{"compound": "Cu2MgSiS4", "space_group": "I-42m", "system": "Mn on Mg's site", "method": "r2SCAN with HSE06 band edges", "no. of unpaired electrons for defect charge 0": 5, "no. of unpaired electrons for defect charge -1": 4}